Computed values

Compound & Symmetry & Functional & Result & measured \\
\hline
LiMnCrF$_{6}$ & P$\bar{3}$1c & r²SCAN+U & magnetisation 0.90 T & LiMnCrF6 (phase not stated): saturation moment per atom 0.456 μB (4.2 K) \\
MnCo$_{3}$Pt$_{12}$ & P4/mmm & DFT-r2SCAN & magnetisation 0.70 T; spin polarisation at Fermi level 1 % & - \\
Nb$_{3}$Co$_{5}$ & Cmmm & DFT-r2SCAN & magnetisation 0.52 T; spin polarisation at Fermi level 33 % & - \\
YIr$_{2}$Al$_{3}$ & P6/mmm & DFT-r2SCAN & magnetisation 0.060 T; spin polarisation at Fermi level -21 % & - \\
Ba$_{5}$Os$_{3}$O$_{15}$Cl & P6$_{3}$cm & DFT-r2SCAN & magnetisation 0.086 T & - \\
Ce$_{6}$Pt$_{11}$In$_{14}$ & C2/m & DFT-r2SCAN & magnetisation 0.10 T; spin polarisation at Fermi level 21 % & - \\
K$_{3}$PaCl$_{7}$ & Cm & r²SCAN+rVV10 & magnetisation 0.034 T & - \\
V$_{2}$Te$_{3}$ & R$\bar{3}$c & DFT-r2SCAN & magnetisation 0.38 T; spin polarisation at Fermi level 94 % & - \\
ScNiPdPt & Pmmm & DFT-r2SCAN & magnetisation 0.11 T; spin polarisation at Fermi level -68 % & - \\
C$_{12}$H$_{14}$N$_{4}$NiO$_{6}$ & P$\bar{1}$ & r²SCAN+rVV10 & magnetisation 0.069 T & - \\
Cs$_{4}$NaCd$_{3}$F$_{12}$ & Im$\bar{3}$m & DFT-r2SCAN & magnetisation 0.033 T; spin polarisation at Fermi level -100 % & - \\
Y$_{2}$CuSi & P2$_{1}$/m & DFT-r2SCAN & magnetisation 0.12 T; spin polarisation at Fermi level 47 % & - \\
BaEuMgAs2 & Cmc21 & r²SCAN+rVV10 & magnetisation 0.56 T; spin polarisation at Fermi level 88 % & - \\
RbAmS2 & P63/mmc & r²SCAN+rVV10 & magnetisation 0.62 T; spin polarisation at Fermi level 100 % & - \\
La$_{4}$RuGa & C2/c & DFT-r2SCAN & magnetisation 0.069 T; spin polarisation at Fermi level 10 % & - \\
NaLiMnO$_{3}$ & C2/m & r²SCAN+U & magnetisation 0.63 T & - \\